First-principles data

Within GGA-PBEsol, YZn₃Co₂ (Cmmm, #65) (remark: another spin order may be lower) is found to have a magnetic moment of 1.69 μB/formula unit.

Within GGA-PBE, CaBeF₄ (calcium fluoroberyllate) (Cmcm, #63) is found to have a magnetic moment of 0.00 μB/formula unit.

HfTi₃CN₃ (R3m, #160) was studied in r²SCAN, where its magnetic moment equals 0.00 μB/formula unit.

KAs (P2₁2₁2₁, #19) was studied in r²SCAN+rVV10, where its magnetic moment equals 0.00 μB/formula unit.

AlB2-type chromium diboride (P6/mmm, #191) was studied in GGA-PBEsol (remark: other calculations of this phase find no net moment), where its magnetic moment equals 0.66 μB/formula unit.

Within r²SCAN, RbMn₂F₅ (Imma, #74) is found to have a magnetic moment of 0.00 μB/formula unit.

Within r²SCAN, GaVO₄ (gallium vanadate) (Immm, #71) is found to have a magnetic moment of 0.00 μB/formula unit.

Mg₃Au₂Hg (P4/mmm, #123) was studied in r²SCAN, where its magnetic moment equals 0.00 μB/formula unit.

Within r²SCAN, Pt₅Al (P-62m, #189) is found to have a magnetic moment of 0.00 μB/formula unit.

Mg₂MnO₃ (P2/c, #13) was studied in r²SCAN+U, where its magnetic moment equals 0.00 μB/formula unit.

Within r²SCAN, Ca₂CuO₂F₂ (I4/mmm, #139) is found to have a magnetic moment of 0.00 μB/formula unit.

Within r²SCAN, SrAu₅Zn (Imm2, #44) is found to have a magnetic moment of 0.00 μB/formula unit.

orthorhombic platinum silicide was studied in r²SCAN, where its magnetic moment equals 0.00 μB/formula unit.

Within GGA-PBE, Be₄AlPS₄ (P2₁, #4) is found to have a magnetic moment of 0.00 μB/formula unit.

Within r²SCAN+rVV10, Ga₃Te₂S₂ (C2/m, #12) is found to have a magnetic moment of 0.00 μB/formula unit.

Within r²SCAN+rVV10, SbF₃ (antimony trifluoride) (C222₁, #20) is found to have a magnetic moment of 0.00 μB/formula unit.

Cs2Cu2CrTe4 (C2/m) was studied in r²SCAN+rVV10, where its magnetic moment equals 2.86 μB/formula unit.

Ti4AlBi2 (I4/mcm) was studied in r²SCAN, where its magnetic moment equals 3.9 μB/formula unit.

Hf₂Zr₃N (P6₃/mmc, #194) was studied in r²SCAN, where its magnetic moment equals 0.00 μB/formula unit.

Within r²SCAN+D4, Te2SO7 (Pmn21) is found to have a magnetic moment of 0.00 μB/formula unit.

Zr₂Tc₃Co (R-3m, #166) was studied in r²SCAN (remark: the magnetic order is undecided), where its magnetic moment equals 1.8 μB/formula unit.

SrLa₂O₄ (R-3m, #166) was studied in HSE, where its magnetic moment equals 0.00 μB/formula unit.

CoPt₆Ni (P4/mmm, #123) was studied in r²SCAN, where its magnetic moment equals 4.88 μB/formula unit.

Mn₃Sn (P6₃/mmc, #194) was studied in HSE (remark: in its own antiferromagnetic order), where its magnetic moment equals 0.00 μB/formula unit.

Li₃Mn₂Sc₃O₈ (P3m1, #156) was studied in r²SCAN+U, where its magnetic moment equals 0.00 μB/formula unit.

Within r²SCAN+rVV10, Mg₃Al₆Pb₂C₅ (P-3m1, #164) is found to have a magnetic moment of 0.00 μB/formula unit.

Within r²SCAN+rVV10, BaRh₄P₄ (Cmmm, #65) is found to have a magnetic moment of 0.00 μB/formula unit.

MnNi₆Cu (P4/mmm, #123) was studied in LDA (remark: another spin order may be lower), where its magnetic moment equals 5.63 μB/formula unit.

Within WC, RhCo (P-6m2, #187) is found to have a magnetic moment of 2.37 μB/formula unit.

gamma′-Ni3Al (Pm-3m) was studied in revPBE, where its magnetic moment equals 0.8 μB/formula unit.

Within r²SCAN, Y₆FeSi₂S₁₄ (P3, #143) (remark: the magnetic order is undecided) is found to have a magnetic moment of 4.00 μB/formula unit.

RbTlCl2 (P4/mmm) was studied in HSEsol, where its magnetic moment equals 0.00 μB/formula unit.